First-principles data

Within HSE06 + SOC, holes in CaZn₃C₄O₁₂ (#155) is found to have a Seebeck coefficient α for a doping density of 1e+18/cm³ at 300 K of 662 μV K⁻¹, a Seebeck coefficient α for a doping density of 1e+19/cm³ at 300 K of 465 μV K⁻¹, a Seebeck coefficient α for a doping density of 1e+20/cm³ at 300 K of 274 μV K⁻¹ and a Seebeck coefficient α for a doping density of 1e+21/cm³ at 300 K of 122 μV K⁻¹.
YCa₂S₃ (#164) was studied in DFT (LDA), where its formation enthalpy equals -2.3 eV/atom.
Within hybrid DFT (HSE06), InNiMg(100) surface (#62) (17.0 Å thick) is found to have a work function Φ of 3.9 eV.
Within DFT (r2SCAN), Pb substituting for Ge in β-MoGe2 (I4/mmm) (1 in 18) is found to have an energy of substitution of 2.0 eV.
Within DFT (r2SCAN), the (110) surface of BaYF5 (C2/c) (ending in F over Ba) is found to have a surface energy per unit area of 0.6 J/m^2.
sodium orthoantimonate (#13) was studied in r2SCAN shifted to the HSE06 gap, where its long-wavelength refractive index equals 1.72, its optical permittivity ε_opt equals 2.97, its index of refraction at 589 nm equals 1.75, its long-wavelength birefringence equals 0.049, its refractive-index anisotropy at 589 nm equals 0.054 and its νd equals 35.
Within r2SCAN+rVV10 with HSE06 band edges, a vacant oxygen site in Nb₃Bi₅O₁₅ (#30) (4c position, (x, y, z) = (0.48, 0.25, 0.36)) (remark: further charges may be stable; The perfect crystal gains by a distortion that a defect or a carrier set off in another calculation, so it is probably unstable at 0 K, and these numbers are for the undistorted form) is found to have a charge-state transition level (+2/+1) referenced to the VBM of 2.54 eV and a charge-state transition level (+2/+1) under the CBM of 0.01 eV.
Ru₅FeHf₆ (#71) was studied in DFT (r2SCAN), where its computed E_gap with SO coupling equals 0.00 eV.
SrCl₂·6H₂O (#150) was studied in r2SCAN and r2SCAN+rVV10, where its ε(0) equals 6. When it is measured, the static permittivity is 8.5.
CaBiO2I (Cmcm) was studied in DFT (r2SCAN), where its CBM effective mass equals 0.61 mₑ.
Cu₄MnSc (#216) was studied in DFT (r2SCAN), where its Im ε_inter at ħω = 3 eV equals 12 and its Im ε_inter at ħω = 5 eV equals 7.2.
A dilute Si dopant in indium bismuthide (#129) was studied in r2SCAN+rVV10 (remark: it replaces In; with a chemical potential of -0.05 eV for the replaced atom), where its enthalpy of solution from the pure element equals 1.00 eV.
Within DFT (r2SCAN), Lu2Co3Al (R-3m) (remark: the magnetic order is undecided) is found to have a maximum local moment m_max of 1.61 μ_B, a saturation magnetization of 0.48 T, a magnitude of the spin polarization at the Fermi level of 28 % and an energy by which FM order is favored over the best competing order of 2 meV per magnetic atom.
Y₃O (#182) was studied in DFT (r2SCAN), where its ρ equals 5.02 g/cm³, its decomposition energy (negative if stable) equals 94 meV atom⁻¹, its energy of cohesion equals 5.32 eV/atom and its DOS(EF) equals 0.86 per eV per atom.
CrTa₃P₆O₂₄ (#146) was studied in hybrid DFT (HSE06), where its optical permittivity ε_opt equals 2.96, its refraction index equals 1.72, its Δn equals 0.025, its reflectance in the transparent region below the gap equals 0.070 and its optical polarizability equals 44.7 Å³ per formula unit.
In₂Ag₂Se₃S(201̄) surface (#5) (Se-terminated, with In, Se and In beneath, from the bulk band edges) was studied in r2SCAN+rVV10, where its surface IP equals 5.8 eV.